Computed values

Task: estimate the GGA-PBE result for Dy4MnSe7 (Cm, monoclinic).
Answer: volume of the conventional unit cell 603.6 Å³ and number of atoms in the cell 24

Q: What does AM05 give for Hf2OsAl3 (P6_3/mmc, hexagonal)?
A: The volume of the conventional unit cell (12 atoms) is 197.1 Å³.